First-principles data

When Sn4CuSe4I in P3m1, no. 156 is calculated with HSEsol, the unit-cell volume is 265.4 Å³ and the number of atoms in the cell is 10.

We ran r²SCAN+rVV10 on the copper gallium tantalum selenide Cu2Ga2TaSe5 in P-1, no. 2 and found that its unit-cell volume is 1727 Å³ and its number of atoms in the cell is 80.